Simulation summary

According to r²SCAN with HSE06 band edges, F on the O site in TmMoO4F (#12) (site 4i at 0.26 0 0.45) (remark: further charges may be stable) has a 0–0 transition energy for hole capture starting from charge state 0 of 3.85 eV, a relaxation energy E_rel (hole capture, initial charge 0) of 1.27 eV, a ⟨ħω⟩ (h⁺ capture, initial q = 0) of 76 meV, a Huang–Rhys factor S (lower bound, hole capture, q = 0) of 16.7, a ΔEb (classical, nonradiative hole capture, q = 0) of 1.31 eV and a photoluminescence peak energy for radiative recombination of a valence-band hole with the defect in charge state 0 of 2.58 eV. According to r²SCAN+rVV10 with HSE06 band edges, a Nd dopant on a Cu site in CuGa2AsTe2 (#119) (remark: further charges may be stable) has a 0–0 transition energy for hole capture starting from charge state +1 of 0.60 eV, a relaxation energy E_rel (hole capture, initial charge +1) of 0.43 eV, a ⟨ħω⟩ (h⁺ capture, initial q = +1) of 13 meV, a Huang–Rhys factor S (lower bound, hole capture, q = +1) of 32.2 and a ΔEb (classical, nonradiative hole capture, q = +1) of 0.02 eV. At the HSE06 level, interstitial H in scheelite-type calcium molybdate (#88) shows a 0–0 transition energy for hole capture starting from charge state 0 of 3.71 eV, a relaxation energy E_rel (hole capture, initial charge 0) of 1.07 eV, a ⟨ħω⟩ (h⁺ capture, initial q = 0) of 80 meV, a Huang–Rhys factor S (lower bound, hole capture, q = 0) of 13.4, a ΔEb (classical, nonradiative hole capture, q = 0) of 1.62 eV and a photoluminescence peak energy for radiative recombination of a valence-band hole with the defect in charge state 0 of 2.64 eV. At the r²SCAN with HSE06 band edges level, a missing Ga atom in Ga3AlN4 (#8) (site 2a at 0.25 0 0.58) shows an E_ZPL (electron capture, initial charge 0) of 2.12 eV, a Franck–Condon relaxation energy on electron trapping by the 0 charge state of 0.44 eV, a mean energy of the phonons coupled to electron capture by a center of charge 0 of 60 meV, a lower-bound estimate of the Huang–Rhys parameter S for electron trapping in charge state 0 of 7.4, a classical activation energy for non-radiative electron capture by a centre of charge 0 of 1.59 eV and a PL peak position for radiative electron capture by the 0 charge state of 1.68 eV. According to r²SCAN with HSE06 band edges, Al on Si's site in RbAlSiO4 (Pna21) (remark: further charges may be stable) has an E_ZPL (electron capture, initial charge 0) of 3.87 eV, a Franck–Condon relaxation energy on electron trapping by the 0 charge state of 1.46 eV, a mean energy of the phonons coupled to electron capture by a center of charge 0 of 70 meV, a lower-bound estimate of the Huang–Rhys parameter S for electron trapping in charge state 0 of 21.1, a classical activation energy for non-radiative electron capture by a centre of charge 0 of 0.99 eV and a PL peak position for radiative electron capture by the 0 charge state of 2.40 eV. At the r²SCAN+rVV10 with HSE06 band edges level, a Br dopant on a Se site in cristobalite-like germanium diselenide (#122) (remark: further charges may be stable) shows a 0–0 transition energy for hole capture starting from charge state -1 of 1.32 eV, a relaxation energy E_rel (hole capture, initial charge -1) of 0.60 eV, a ⟨ħω⟩ (h⁺ capture, initial q = -1) of 15 meV, a Huang–Rhys factor S (lower bound, hole capture, q = -1) of 38.9, a ΔEb (classical, nonradiative hole capture, q = -1) of 0.21 eV and a photoluminescence peak energy for radiative recombination of a valence-band hole with the defect in charge state -1 of 0.72 eV. At the DD-RSH-CAM level, interstitial Cl in monoclinic zirconia (#14) (remark: further charges may be stable) shows an E_ZPL (electron capture, initial charge 0) of 3.53 eV, a Franck–Condon relaxation energy on electron trapping by the 0 charge state of 1.58 eV, a mean energy of the phonons coupled to electron capture by a center of charge 0 of 49 meV, a lower-bound estimate of the Huang–Rhys parameter S for electron trapping in charge state 0 of 32.0, a classical activation energy for non-radiative electron capture by a centre of charge 0 of 0.60 eV and a PL peak position for radiative electron capture by the 0 charge state of 1.95 eV. According to HSE06, a S dopant on an O site in HfZrO4 (HZO) (#4) (site 2a at 0.43 0.14 0.37) (remark: further charges may be stable) has a 0–0 transition energy for hole capture starting from charge state -1 of 5.31 eV, a relaxation energy E_rel (hole capture, initial charge -1) of 0.70 eV, a ⟨ħω⟩ (h⁺ capture, initial q = -1) of 69 meV, a Huang–Rhys factor S (lower bound, hole capture, q = -1) of 10.2, a ΔEb (classical, nonradiative hole capture, q = -1) of 7.55 eV and a photoluminescence peak energy for radiative recombination of a valence-band hole with the defect in charge state -1 of 4.61 eV.